DFT results

Task: estimate the r2SCAN result for Ga6AgBa (space group P4/mmm, tetragonal).
Answer: electrical resistivity due to phonon scattering at 300 K in the direction of highest conductivity, calculated with r²SCAN 20.79 μΩ·cm, maximum-to-minimum directional resistivity ratio from the r²SCAN functional 2.52, ρ_ph(77 K) from Ziman's formula with r2SCAN 5.07 μΩ·cm, phonon-limited temperature coefficient of resistivity α (r2SCAN, 300 K) 0.349 % per K, Drude relaxation time at 300 K (r2SCAN) 8.1 fs and r2SCAN plasma frequency 4.82 eV

Q: What does r2SCAN give for NiSmB4 (space group I4/mmm, tetragonal)?
A: The electrical resistivity due to phonon scattering at 300 K in the direction of highest conductivity, calculated with r²SCAN is 31.82 μΩ·cm, the maximum-to-minimum directional resistivity ratio from the r²SCAN functional is 1.11, the ρ_ph(77 K) from Ziman's formula with r2SCAN is 2.53 μΩ·cm, the relative temperature coefficient of the electron-phonon resistivity, d(ln ρ)/dT, at 300 K is 0.494 % per K, the Drude relaxation time at 300 K (r2SCAN) is 18.3 fs and the r2SCAN plasma frequency is 2.80 eV.

Task: estimate the r2SCAN result for DyAl2 (space group Fd-3m).
Answer: electrical resistivity due to phonon scattering at 300 K in the direction of highest conductivity, calculated with r²SCAN 38.56 μΩ·cm